First-principles data

With r²SCAN0, we obtain for NiPt₃Hf₄Ge₄ (R3m) a calculated band gap of 1.81 eV. Calculations on the NiTaGe(010) surface (Pnma) (thickness t = 5.6 Å) with DFT (PBEsol) yield a surface energy γ of 2.59 J m-2. Calculations on Mn₄Be₃Si₃O₁₂Te (P4̄3n) with r²SCAN+U yield a largest on-site spin moment (sphere-integrated) of 4.12 μ_B, an average spin splitting in the highest 1 eV of occupied states of 0.016 eV, an average spin splitting within 1 eV above the conduction band minimum of 0.021 eV and a total energy of the lowest non-AM ordering minus that of the lowest AM ordering of 0.1 meV per magnetic atom. Calculations on Sb_Sn in SnBeAsP (I2₁2₁2₁) with DD-RSH-CAM yield an E(1+/0) - E_VBM of 1.11 eV, an E_CBM - E(1+/0) of 0.29 eV, an E(0/1-) - E_VBM of 1.38 eV and an E_CBM - E(0/1-) of 0.02 eV. With HSE06 + spin-orbit coupling, we obtain for electrons in β-MgAgSb (P4/nmm) a (S²σ/τ)_max at T = 300 K of 0.24 ×10¹⁰ W/(m K² s), a (S²σ/τ)_max at T = 600 K of 1.8 ×10¹⁰ W/(m K² s) and a (S²σ/τ)_max at T = 900 K of 4.5 ×10¹⁰ W/(m K² s). With r2SCAN meta-GGA, we obtain for Cs2TiTeS2 (Cmcm) a B0 of 23 GPa. With r2SCAN meta-GGA, we obtain for AuPdSrBa (F4̄3m) a 5p orbital population per Ba atom (occupied states) of 6.0, an occupied Ba 5p band centre relative to EF of -13.96 eV, a 4d orbital population per Pd atom (occupied states) of 9.7, an occupied Pd 4d band centre relative to EF of -2.53 eV, a 5d orbital population per Au atom (occupied states) of 9.8 and an occupied Au 5d band centre relative to EF of -4.71 eV. Calculations on In₂Te₃ (Imm2) with r²SCAN + spin-orbit coupling (remark: The undoped crystal's own electrons and holes change the coefficient by 10 μV/K or more up to 10¹⁸ per cm³ at 600 K and up to 10¹⁹ at 900 K, and the second set's often at heavier doping and lower temperature too. Those values, of which some even have their sign reversed, hang on the gap, and on giving electrons and holes the same relaxation time. r2SCAN usually makes a gap too narrow. HSE06 gives these bands a gap of 0.86 eV) yield an intrinsic Seebeck coefficient at 300 K with DOS scattering of -917 μV K⁻¹, an intrinsic Seebeck coefficient at 600 K with DOS scattering of -452 μV K⁻¹ and an intrinsic Seebeck coefficient at 900 K with DOS scattering of -303 μV K⁻¹. Calculations on the Ge (100) [Fd3̄m]/Sr₃V₂O₈ (0001) [R3̄m] heterojunction with r²SCAN+rVV10 with HSE06 band edges yield a valence-band offset (film minus the substrate) of 3.95 eV and a conduction-band offset (film minus the substrate) of -0.615 eV. Calculations on a film of ScNi₂ (100) [Fd3̄m] on In (110) [I4/mmm] with r²SCAN+rVV10 yield a work per unit area to separate the interface into two free surfaces of 2.69 J m-2, a shortest distance across the interface of 2.55 angstrom and a ΔΦ (film relative to the substrate) of 0.28 eV. Calculations on Ni₆CoV (Amm2) with r2SCAN meta-GGA yield an average net Bader charge per V atom of 1.13 e, an average net Bader charge per Co atom of -0.02 e and an average net Bader charge per Ni atom of -0.19 e. Calculations on Hg₃Cd₂Te₅ (I4̄m2) with SevenNet-l3i5 (machine-learned potential) yield a B0 of 34 GPa.